First-principles data

ZrS2 (space group P42/nmc); GGA-PBE; conventional cell volume 125.4 Å³; number of atoms in the cell 6
Tl2NiI2Cl2 (space group Fmmm); r²SCAN+U+rVV10; conventional cell volume 931.0 Å³; number of formula units Z 4; volume per atom 33.25 Å³
YCoGe2 (space group Cmcm); r²SCAN; conventional cell volume (16 atoms) 280.2 Å³
Ta6AgAu3 (space group Amm2); GGA-PBEsol; conventional cell volume (20 atoms) 344.0 Å³